[r²SCAN with HSE06 band edges] skutterudite iridium triarsenide, substitutional P impurity at the As site (P_As), in the growth that favours it most: formation energy with Fermi level in mid gap = 0.15 eV
[LDA] Na2AuGaF6 in C2/m, #12: formation energy = -2.57 eV/atom